DFT results

formula	symmetry	theory	remark	result
pseudowollastonite-type SrGeO3	C2/c	HSE06	-	lattice thermal conductivity along a at 300 K by the Boltzmann equation in HSE06 1.50 W/(m K); lattice thermal conductivity along b at 300 K by the Boltzmann equation in HSE06 1.42 W/(m K); lattice thermal conductivity along c at 300 K by the Boltzmann equation in HSE06 1.90 W/(m K); free path beyond which half of the heat is carried at 300 K by the Boltzmann equation in HSE06 22.9 nm; mean lattice thermal conductivity with one isotope of each element at 300 K by the Boltzmann equation in HSE06 1.66 W/(m K); share of the heat-carrying phonons' scattering that is by four-phonon collisions at 300 K by the Boltzmann equation in HSE06 11.0 %
NaTa3Ir3CuSnGeSb2	R3m	HSE06	-	lattice thermal conductivity along a at 300 K by the Boltzmann equation in HSE06 10.50 W/(m K); lattice thermal conductivity along b at 300 K by the Boltzmann equation in HSE06 10.50 W/(m K); lattice thermal conductivity along c at 300 K by the Boltzmann equation in HSE06 2.97 W/(m K); free path beyond which half of the heat is carried at 300 K by the Boltzmann equation in HSE06 35.9 nm; mean lattice thermal conductivity with one isotope of each element at 300 K by the Boltzmann equation in HSE06 8.07 W/(m K); share of the heat-carrying phonons' scattering that is by four-phonon collisions at 300 K by the Boltzmann equation in HSE06 4.0 %
AgAlSnTe4	I-4	HSE06	-	lattice thermal conductivity along a at 300 K by the Boltzmann equation in HSE06 2.16 W/(m K); lattice thermal conductivity along b at 300 K by the Boltzmann equation in HSE06 2.16 W/(m K); lattice thermal conductivity along c at 300 K by the Boltzmann equation in HSE06 2.54 W/(m K); free path beyond which half of the heat is carried at 300 K by the Boltzmann equation in HSE06 75.9 nm; mean lattice thermal conductivity with one isotope of each element at 300 K by the Boltzmann equation in HSE06 2.31 W/(m K); share of the heat-carrying phonons' scattering that is by four-phonon collisions at 300 K by the Boltzmann equation in HSE06 17.4 %
SrThV2O8	I-4m2	HSE06	-	lattice thermal conductivity along a at 300 K by the Boltzmann equation in HSE06 5.58 W/(m K); lattice thermal conductivity along b at 300 K by the Boltzmann equation in HSE06 5.58 W/(m K); lattice thermal conductivity along c at 300 K by the Boltzmann equation in HSE06 7.31 W/(m K); free path beyond which half of the heat is carried at 300 K by the Boltzmann equation in HSE06 36.0 nm; mean lattice thermal conductivity with one isotope of each element at 300 K by the Boltzmann equation in HSE06 6.16 W/(m K); share of the heat-carrying phonons' scattering that is by four-phonon collisions at 300 K by the Boltzmann equation in HSE06 6.3 %
Ba2SrSeO6	Fm-3m	HSE06	-	lattice thermal conductivity along a at 300 K by the Boltzmann equation in HSE06 2.58 W/(m K); lattice thermal conductivity along b at 300 K by the Boltzmann equation in HSE06 2.58 W/(m K); lattice thermal conductivity along c at 300 K by the Boltzmann equation in HSE06 2.58 W/(m K); free path beyond which half of the heat is carried at 300 K by the Boltzmann equation in HSE06 3.9 nm; mean lattice thermal conductivity with one isotope of each element at 300 K by the Boltzmann equation in HSE06 2.61 W/(m K); share of the heat-carrying phonons' scattering that is by four-phonon collisions at 300 K by the Boltzmann equation in HSE06 30.0 %
Cu3ZnV4O14	P1	HSE06	without scattering by spins	lattice thermal conductivity along a at 300 K by the Boltzmann equation in HSE06 1.72 W/(m K); lattice thermal conductivity along b at 300 K by the Boltzmann equation in HSE06 1.66 W/(m K); lattice thermal conductivity along c at 300 K by the Boltzmann equation in HSE06 2.32 W/(m K); mean lattice thermal conductivity with one isotope of each element at 300 K by the Boltzmann equation in HSE06 1.80 W/(m K); lattice thermal conductivity in its best direction at 300 K by the Boltzmann equation in HSE06 2.34 W/(m K)